formula & space group & theory & result \\
\hline
indium gallium aluminum nitride (InGaAlN3) & Cmc21, orthorhombic & GGA-PBEsol & unit cell volume 295.1 Å³; number of formula units Z 4 \\
BaIrGa3 & P-1 & r²SCAN & volume of the conventional unit cell (Z = 2) 241.3 Å³; volume per atom 24.13 Å³ \\
NbPd intermetallic & P4/nmm, tetragonal & LDA & conventional cell volume 63.02 Å³; number of formula units Z 2 \\
LiMnGaF6 & P42nm & r²SCAN+U & unit cell volume (18 atoms) 204.1 Å³ \\
vanadium nickel aluminum oxide (VNi2AlO6) & R3, rhombohedral & MACE-MPA-0 (machine-learned potential) & volume of the unit cell (hexagonal axes, 30 atoms) 289.7 Å³; volume per atom 9.655 Å³ \\
CsMgBr3 & P63/mmc & MACE-MPA-0 (machine-learned potential) & conventional cell volume 348.1 Å³; number of atoms in the cell 10 \\
KBaBP2O8 & Cc, monoclinic & r²SCAN & unit cell volume (Z = 4) 747.2 Å³ \\
Mg5S4Se & R3m, rhombohedral & GGA-PBE & unit cell volume (hexagonal axes) 713.4 Å³; number of formula units Z 3; volume per atom 23.78 Å³ \\